When rhombohedral ScTi6Sn4 (#166) is calculated with DFT (r2SCAN), the states at the Fermi level per eV per atom of its element (Sc 3d) is 0.77, the states at the Fermi level per eV per atom of its element (Ti 3d) is 0.99, the states at the Fermi level per eV per atom of its element (Sn 5s) is 0.009 and the states at the Fermi level per eV per atom of its element (Sn 5p) is 0.13. We ran DFT (r2SCAN) on Ce4Sn3Si (Pm) and found that its resistivity times mean free path along worst axis is 223 ×10⁻¹⁶ Ω m². When orthorhombic LiCmTi2O6 (#26) is calculated with hybrid DFT (HSE06), the calculated least direct gap is 4.24 eV and the calculated band gap with spin-orbit coupling is 3.63 eV. When LiUO2(PO4)·4H2O (P4/n) is calculated with r2SCAN+rVV10 shifted to the HSE06 gap, the refractive index at 589 nm (across c) is 1.59 and the refractive index at 589 nm (along c) is 1.68. We ran r2SCAN+SOC on Ga2SiTe (I-42d) (remark: The undoped crystal's own electrons and holes change the coefficient by 10 μV/K or more up to 10¹⁸ per cm³ at 900 K, and the second set's often at heavier doping and lower temperature too. Those values hang on the gap, and on giving electrons and holes the same relaxation time. r2SCAN usually makes a gap too narrow. HSE06 gives these bands a gap of 1.28 eV) and found that its undoped Seebeck coefficient (600 K) is -125 μV/K and its undoped Seebeck coefficient (900 K) is -117 μV/K. We ran DFT (r2SCAN) on monoclinic BaCr5S8 (#12) and found that its states at the Fermi level is 0.55 per eV per atom. When orthorhombic AlVO4(110) surface (#63) (9.1-Å-thick slab) is calculated with hybrid DFT (HSE06), the surface ionization energy is 8.92 eV. We ran r2SCAN+rVV10 on tetragonal Cu2ZnGeS4(110)/tetragonal InGaSb2(100) [zincblende (110)] and found that its work of separation is 0.69 J/m², its shortest distance across is 2.41 Å and its interface dipole is 0.83 eV. We ran DFT (r2SCAN) on rhombohedral Sr3LuIrO6 (#167) and found that its energy above hull is 0.0 meV/atom, its cohesive energy is 5.85 eV/atom, its density is 7.77 g/cm³ and its formation energy with spin-orbit coupling is -2.770 eV/atom. We ran GW (G₀W₀@r2SCAN) on monoclinic Cu2Al2Se3S (#5) and found that its quasiparticle weight at valence top is 0.72 and its quasiparticle weight at conduction bottom is 0.80. We ran DFT (r2SCAN) on Bi12AlO20 (I23) and found that its nearest neighbours (Al–O) is 1.79 Å and its nearest neighbours (Bi–O) is 2.07 Å. We ran DFT (r2SCAN) on orthorhombic ScCoGa2(021) surface (#63) (Sc-terminated, with Ga beneath) and found that its outer atoms move out from slab middle (Sc) is -0.28 Å. We ran diffusion Monte Carlo on cohesion (with LDA's fixed nodes, against r2SCAN+rVV10) on alpha-BeSO4 and found that its correction by diffusion Monte Carlo to the cohesive energy is -0.21 eV per atom. When orthorhombic Cs2BiBr5 (#62) is calculated with r2SCAN+rVV10, the mean Bader basin volume (Cs) is 37.6 Å³, the mean Bader basin volume (Bi) is 22.4 Å³ and the mean Bader basin volume (Br) is 39.6 Å³. We ran r2SCAN+U on triclinic LaGdCuTiO6 (#2) (remark: without LO-TO splitting) and found that its highest zone-center phonon frequency is 694 cm⁻¹. When trigonal Ti2CoPd2Si4 (#164) is calculated with HISS, the volume is 15.1 Å³ per atom. When the (10-11) surface of Ti2In2N (R-3m) (10.8 Å film) is calculated with DFT (LDA), the density of states within about 0.2 eV of the Fermi level is 0.710 states/eV per atom. When hexagonal TaV3Se8 (#187) is calculated with r2SCAN+rVV10, the spin polarisation of current is -5 %. When tetragonal WPtNi (#129) is calculated with GAM, the density of states within about 0.2 eV of the Fermi level is 1.266 states/eV per atom, the spin polarisation near the Fermi level is -56.15 % and the largest spin moment on one atom is 0.780 μB. When cubic DyCuPb (#216) is calculated with BEEF-vdW, the net magnetic moment is 1.59 μB per atom. When tetragonal CaCu2O4 (#141) is calculated with DFT (r2SCAN), the energy above hull is 138 meV/atom, the cohesive energy is 4.40 eV/atom and the density is 4.20 g/cm³. When monoclinic Sc6PS5 (#12) is calculated with DFT (r2SCAN), the calculated band gap is 0.00 eV. We ran DFT (r2SCAN) on orthorhombic Cr2TeSe2 (#71) and found that its unscreened plasma energy of free electrons is 1.42 eV, its least unscreened plasma energy over polarisations is 1.07 eV, its lowest plasmon is 18.42 eV, its sunlight absorbed by an opaque piece is 59 %, its daylight through a 10 nm film is 39 % and its width of hyperbolic range is 0.00 eV. We ran DFT (r2SCAN) on hexagonal Mg6CdIn (#187) and found that its electrons per atom (filled shells, Cd 4d) is 10, its band centre from the Fermi level (filled shells, Cd 4d) is -9.27 eV, its electrons per atom (filled shells, In 5s) is 1.7, its band centre from the Fermi level (filled shells, In 5s) is -5.85 eV, its electrons per atom (filled shells, In 5p) is 3.8 and its band centre from the Fermi level (filled shells, In 5p) is -2.81 eV. We ran hybrid DFT (HSE06) on tetragonal Na2TlPSe4 (#121) and found that its volume is 28.8 Å³ per atom. When the (10-11) surface of ZnInF3 (P63/mmc) is calculated with DFT (r2SCAN), the surface energy is 0.29 J/m². We ran r2SCAN and HSE06 on monoclinic Cu2Ti3O8 (#12) and found that its highest polar longitudinal frequency is 766 cm-1. When monoclinic W2MoC2Si (#8) is calculated with r2SCAN+D3(BJ), the formation energy is 0.10 eV per atom. We ran r2SCAN+rVV10 on amorphous Ge0.27Te0.17Se0.56 (remark: a learned potential made the glass) and found that its harmonic heat capacity (500 K) is 0.286 J/(g K) and its harmonic heat capacity (600 K) is 0.288 J/(g K). When orthorhombic Nb12Ga3Ge (#47) is calculated with DFT (r2SCAN), the plasma frequency is 3.61 eV, the rms Fermi velocity is 2.31 ×10⁵ m/s, the resistivity times mean free path is 9.55 ×10⁻¹⁶ Ω m², the lowest plasma frequency is 3.51 eV, the highest plasma frequency is 3.67 eV and the resistivity times mean free path along best axis is 9.24 ×10⁻¹⁶ Ω m². When O on Cl's site in TaI2Cl3 (P-1) (site 2i at 0.1 0.78 0.61) is calculated with hybrid DFT (HSE06), the transition level above valence band (+1/0) is 0.67 eV, the transition level below conduction band (+1/0) is 1.78 eV, the transition level above valence band (0/-1) is 0.87 eV and the transition level below conduction band (0/-1) is 1.58 eV. When hexagonal RbGaH3 (#189) is calculated with DFT (r2SCAN), the formation energy is -0.28 eV per atom.